Computed values

## YSc₅AlN₇ in R3m, #160, ε_[1-100] = -2%, uniaxial
r²SCAN results
volume: 11.3 Å³ per atom

## CuMn₂GeS₄ in I-42m, #121
r²SCAN results
average frequency weighted by the Cu partial VDOS: 107 cm-1
average frequency weighted by the Mn partial VDOS: 159 cm-1
average frequency weighted by the Ge partial VDOS: 159 cm-1
average frequency weighted by the S partial VDOS: 226 cm-1